DFT results

| Crystal | Space group | System | Functional | Remark | Result |
|---|---|---|---|---|---|
| ZB GaAs | - | palladium-on-gallium substitution | r2SCAN with HSE06 band edges | - | number of unpaired spins in charge state 0 1; number of unpaired spins in charge state -2 1 |
| Sr2CaWO6 | P21/c | Sr vacancy | r2SCAN with HSE06 band edges | - | number of unpaired spins in charge state +2 2; number of unpaired spins in charge state +1 1; number of unpaired spins in charge state 0 0.00; number of unpaired spins in charge state -1 1; number of unpaired spins in charge state -2 0.00 |
| SrTiO₃ | P4mm | titanium self-interstitial | r2SCAN with HSE06 band edges | further charges may be stable; By its imaginary polar vibration the perfect crystal would distort at 0 K, and these numbers are for the undistorted form | number of unpaired spins in charge state +4 0.00; number of unpaired spins in charge state +3 1 |
| rutile GeO₂ | P4₂/mnm | nitrogen-on-oxygen substitution | r2SCAN with HSE06 band edges | - | number of unpaired spins in charge state 0 1; number of unpaired spins in charge state -1 0.00 |
| BaSm₂PtO₅ | P4/mbm | oxygen self-interstitial | r2SCAN with HSE06 band edges | further charges may be stable | number of unpaired spins in charge state 0 0.00; number of unpaired spins in charge state -1 1; number of unpaired spins in charge state -2 0.00 |
| tetragonal zircon BiVO4 | I41/amd | interstitial Bi | r2SCAN with HSE06 band edges | further charges may be stable | number of unpaired spins in charge state +3 0.00; number of unpaired spins in charge state +2 1; number of unpaired spins in charge state +1 0.00 |
| DyBi₂O₄I | P4/mmm | bismuth vacancy defect | r2SCAN with HSE06 band edges | further charges may be stable | number of unpaired spins in charge state +1 2; number of unpaired spins in charge state -2 1; number of unpaired spins in charge state -3 0.00 |
| Sr3Al3Ge2SbO14 | P321 | Sb vacancy | r2SCAN with HSE06 band edges | further charges may be stable | number of unpaired spins in charge state -5 0.00 |
| Ba₂ZnO₃ | C2/c | fluorine-on-oxygen substitution, frac. coords [0.18, 0.33, 0.87], Wyckoff symbol 8f | r2SCAN with HSE06 band edges | - | number of unpaired spins in charge state +1 0.00; number of unpaired spins in charge state 0 1; number of unpaired spins in charge state -1 0.00 |
| Cu₂ZnSnS₄ | I-4 | zinc-on-tin antisite defect | r2SCAN with HSE06 band edges | - | number of unpaired spins in charge state 0 0.00; number of unpaired spins in charge state -1 1; number of unpaired spins in charge state -2 0.00 |
| AgMg₂InSe₄ | I-42m | indium vacancy defect | r2SCAN+rVV10 with HSE06 band edges | further charges may be stable | number of unpaired spins in charge state +2 1; number of unpaired spins in charge state +1 0.00; number of unpaired spins in charge state 0 1; number of unpaired spins in charge state -1 2; number of unpaired spins in charge state -2 1; number of unpaired spins in charge state -3 0.00 |
| Cd₃ZnS₄ | P-43m | manganese-on-zinc substitution | r2SCAN with HSE06 band edges | - | number of unpaired spins in charge state +1 4; number of unpaired spins in charge state 0 5 |
| CsSnSe3 | P-1 | N on Se's site, site 2i at 0.19 0.62 0.61 | r2SCAN+rVV10 with HSE06 band edges | - | number of unpaired spins in charge state +2 1; number of unpaired spins in charge state +1 0.00; number of unpaired spins in charge state 0 1; number of unpaired spins in charge state -1 0.00 |
| TiSnO3 | I4/m | O vacancy, site 8h at 0.05 0.76 0 | r2SCAN+rVV10 with HSE06 band edges | further charges may be stable; By its imaginary polar vibration the perfect crystal would distort at 0 K, and these numbers are for the undistorted form | number of unpaired spins in charge state +2 0.00; number of unpaired spins in charge state +1 1; number of unpaired spins in charge state 0 0.00 |
| CuHgSeBr | Pmma | copper-on-mercury antisite defect, 2f site at (0.25, 0.5, 0.72) | r2SCAN+rVV10 with HSE06 band edges | - | number of unpaired spins in charge state 0 1; number of unpaired spins in charge state -1 0.00 |
| Ga₄SnS₇ | Pc | sulfur-on-tin antisite defect | r2SCAN with HSE06 band edges | - | number of unpaired spins in charge state +2 0.00; number of unpaired spins in charge state +1 1; number of unpaired spins in charge state 0 0.00; number of unpaired spins in charge state -2 0.00 |
| Cu₂CdSiSeS₃ | Cm | silicon vacancy defect | r2SCAN with HSE06 band edges | - | number of unpaired spins in charge state +2 0.00; number of unpaired spins in charge state -1 3; number of unpaired spins in charge state -2 2; number of unpaired spins in charge state -3 1 |
| Pa3Rh3Sb4 | I-43d | interstitial H | r2SCAN with HSE06 band edges | - | number of unpaired spins in charge state +1 0.00; number of unpaired spins in charge state 0 1 |
| YSc₃O₆ | Ia-3 | magnesium-on-yttrium substitution | r2SCAN with HSE06 band edges | - | number of unpaired spins in charge state +1 0.00; number of unpaired spins in charge state 0 1; number of unpaired spins in charge state -1 0.00 |
| AuAsOS | P21 | N on S's site, site 2a at 0.22 0.2 0.81 | r2SCAN with HSE06 band edges | further charges may be stable | number of unpaired spins in charge state 0 1; number of unpaired spins in charge state -1 0.00 |
| LaSb₃O₉ | Cmcm | lanthanum vacancy defect | r2SCAN with HSE06 band edges | - | number of unpaired spins in charge state +1 0.00; number of unpaired spins in charge state -1 0.00; number of unpaired spins in charge state -2 1; number of unpaired spins in charge state -3 0.00 |
| alpha-Si₃N₄ | - | aluminum interstitial | r2SCAN with HSE06 band edges | - | number of unpaired spins in charge state -3 0.00 |
| BaTe | P6₃/mmc | antimony-on-tellurium substitution | r2SCAN+rVV10 with HSE06 band edges | - | number of unpaired spins in charge state +1 0.00; number of unpaired spins in charge state 0 1; number of unpaired spins in charge state -1 0.00 |
| La2MgNiO6 | R-3 | N on O's site | r2SCAN with HSE06 band edges | - | number of unpaired spins in charge state +2 1; number of unpaired spins in charge state 0 1; number of unpaired spins in charge state -1 0.00 |
| Sr₃Ge₂B₆O₁₆ | P-1 | nitrogen-on-oxygen substitution, Wyckoff position 2i (0.29, 0.96, 0.69) | r2SCAN with HSE06 band edges | - | number of unpaired spins in charge state +1 0.00; number of unpaired spins in charge state 0 1; number of unpaired spins in charge state -1 0.00 |
| Mg₃ZnO₄ | Cmmm | zinc-on-magnesium antisite defect, at (0, 0, 0), Wyckoff 2a | r2SCAN with HSE06 band edges | - | number of unpaired spins in charge state +1 1; number of unpaired spins in charge state 0 0.00 |
| O3-NaRhO2 | R-3m | Ca on Na's site | r2SCAN with HSE06 band edges | further charges may be stable | number of unpaired spins in charge state +1 0.00; number of unpaired spins in charge state 0 1 |
| α-Ga₂O₃ | R-3c | gallium vacancy defect | r2SCAN with HSE06 band edges | - | number of unpaired spins in charge state -2 1; number of unpaired spins in charge state -3 0.00 |
| 4H-SiC | - | vanadium-on-silicon substitution, at (0, 0, 0), Wyckoff 2a | r2SCAN with HSE06 band edges | - | number of unpaired spins in charge state +1 0.00; number of unpaired spins in charge state 0 1; number of unpaired spins in charge state -1 2 |
| beta-HfMo₂O₈ | - | oxygen vacancy defect, frac. coords [0.13, 0.46, 0.66], Wyckoff symbol 8f | r2SCAN with HSE06 band edges | further charges may be stable | number of unpaired spins in charge state +2 0.00; number of unpaired spins in charge state +1 1 |
| Ca₄Nb₂O₉ | P2₁/c | niobium vacancy defect, crystallographic site 4e, x/a = 0.33, y/b = 0.51, z/c = 0.16 | r2SCAN with HSE06 band edges | - | number of unpaired spins in charge state +3 0.00; number of unpaired spins in charge state +2 1; number of unpaired spins in charge state +1 0.00; number of unpaired spins in charge state -1 0.00; number of unpaired spins in charge state -2 1; number of unpaired spins in charge state -3 0.00 |
| BaGe₂ | Pnma | aluminum-on-germanium substitution, 4c position, (x, y, z) = (0.42, 0.25, 0.59) | r2SCAN with HSE06 band edges | - | number of unpaired spins in charge state 0 1; number of unpaired spins in charge state -1 0.00 |